DFT results

Al₃Ga₄MgSr₂ (P4̄m2, tetragonal) was studied in r2SCAN, where its interband ε2 (3 eV) equals 20 and its interband ε2 (5 eV) equals 4.7. Within TM, Mn4Si7 (P-4c2) (remark: doubtful: the cell isn't fully relaxed) is found to have an electron effective mass of 1.91 electron masses.